DFT results

Crystal; Space group; System; Functional; Remark; Result
HfTa₃Nb₂C₆; P3m1; -; DFT (PBEsol); -; volume 11.2 Å³/atom
Y₈IrGa₂; C2/m; -; DFT (r2SCAN); -; "shear modulus 27.2 GPa; Young's modulus 70.5 GPa; Poisson ratio 0.30; density 5.86 g/cm³; hydrostatic bulk modulus 57.4 GPa; universal anisotropy index 0.85"
Na3Y3PdO8; R-3m; -; r²SCAN shifted to the HSE06 gap; -; "refractive index at 589 nm (across c) 2.08; refractive index at 589 nm (along c) 1.89"
Ba₂LaWO₆; C2/m; -; r²SCAN+U; -; "mean Bader basin volume (Ba) 23.7 Å³; mean Bader basin volume (La) 17.7 Å³; mean Bader basin volume (W) 9.6 Å³; mean Bader basin volume (O) 14.3 Å³"
Ni₃CrSe₄; P4̄3m; -; DFT (r2SCAN); -; net magnetic moment 0.00 μB/atom
CaYCuTeSe₂; Cmcm; -; r²SCAN+rVV10; -; formation energy -1.60 eV/atom
Mg15In; P-6m2; -; DFT (r2SCAN); -; "unscreened plasma energy of free electrons 5.99 eV; lowest plasmon 11.01 eV; plasmonic quality −ε1/ε2 at 633 nm 3.1; sunlight absorbed by an opaque piece 11 %; daylight through a 10 nm film 22 %; width of hyperbolic range 0.00 eV"
In2Si2O7; C2/m; interstitial Zn; r²SCAN, against HSE06's band edges; -; defect's deepest level, from the nearer band edge 1.25 eV
ordered Sn₀.₅Ge₁.₅Pb₃; R3m; -; DFT (LDA); -; density of states within about 0.2 eV of the Fermi level 0.187 states/eV per atom
AgHgPS₄; Pc; -; DFT (r2SCAN); signs depend on the cell's orientation; "ions' part of the Pockels coefficient (r11) -3.28 pm/V; ions' part of the Pockels coefficient (r23) -1.55 pm/V; ions' part of the Pockels coefficient (r31) 2.95 pm/V; ions' part of the Pockels coefficient (r42) -1.45 pm/V; ions' part of the Pockels coefficient (r13) 0.96 pm/V; ions' part of the Pockels coefficient (r53) 1.61 pm/V"
K2MgGeSe4; I-42m; -; SevenNet-0 (machine-learned potential); -; lowest optical phonon at the zone centre (negative if imaginary) 55.52 cm⁻¹
GdAuTe2; P-421m; -; DFT (r2SCAN); the magnetic order is undecided; net magnetic moment 0.00 μB/atom